First-principles data

Crystal & Symmetry & Functional & Result \\
\hline
wurtzite ZnO & P63mc & DFT (PBEsol) & cell volume 47.16 Å³; number of formula units Z 2 \\
tetragonal BaCuO$_2$ & No. 123 & DFT (PBEsol) & cell volume (4 atoms) 58.96 Å³ \\
SnMoN2 & P2/m & r2SCAN+rVV10 & cell volume 1098 Å³; number of formula units Z 20; volume per atom 13.73 Å³ \\
hexagonal Li$_2$SO & No. 186 & PBE+D3(BJ) & cell volume 95.28 Å³; number of atoms in the cell 8; volume per atom 11.91 Å³ \\